* tetragonal W₃Ta₄ [I4/mmm, no. 139]: r2SCAN volume of the unit cell 238.1 Å³, number of atoms in the cell 14
* CuAmO2 [R-3m]: r2SCAN volume of the unit cell (hexagonal axes, Z = 3) 201.5 Å³, volume per atom 16.79 Å³
* tetragonal Bi₂Na₃O₂F₅ [I4/mmm, no. 139]: r2SCAN volume of the unit cell 343.9 Å³, number of formula units Z 2
* rhombohedral Al₁₅CrC₁₂ [R3m, no. 160]: PBEsol volume of the unit cell (hexagonal axes) 963.5 Å³, number of atoms in the cell 84, volume per atom 11.47 Å³
* tetragonal Cu₂As₂O₂SSe [P4mm, no. 99]: rev-vdW-DF2 volume of the unit cell (8 atoms) 114.5 Å³
* orthorhombic GaTi₂Ge₃ [Amm2, no. 38]: r2SCAN volume of the unit cell (Z = 2) 190.4 Å³
* hexagonal NpH₃ (neptunium trihydride) [P6₃/mmc, no. 194]: r2SCAN volume of the unit cell (8 atoms) 82.48 Å³, volume per atom 10.31 Å³
* hexagonal Ga₃PtRh₂Sc₃ [P6̄2m, no. 189]: r2SCAN volume of the unit cell 152.6 Å³, number of formula units Z 1, volume per atom 16.96 Å³
* orthorhombic Ag₂Nb [Cmme, no. 67]: r2SCAN volume of the unit cell 210.2 Å³, number of formula units Z 4
* tetragonal SnCdCs₂Te₄ [I4̄2m, no. 121]: r2SCAN+rVV10 volume of the unit cell 621.0 Å³, number of formula units Z 2
* K3NaSiCN4 [Cm]: PBEsol volume of the unit cell (20 atoms) 370.5 Å³, volume per atom 18.52 Å³
* orthorhombic ZnCd₃Mg₂Te₆ [C222, no. 21]: PET-OMAD-S (machine-learned potential) volume of the unit cell (Z = 2) 788.0 Å³, volume per atom 32.83 Å³
* monoclinic ZnLi₂SiS₂Te₂ [C2, no. 5]: r2SCAN volume of the unit cell (Z = 2) 375.0 Å³
* rhombohedral GaInS₂ [R3m, no. 160]: r2SCAN+D3(BJ) volume of the unit cell (hexagonal axes, 12 atoms) 284.8 Å³, volume per atom 23.74 Å³
* CsAlSiSe4 [I-4]: r2SCAN+rVV10 volume of the unit cell (14 atoms) 428.0 Å³
* cubic MgSc₃N [Pm3̄m, no. 221]: r2SCAN volume of the unit cell (5 atoms) 92.30 Å³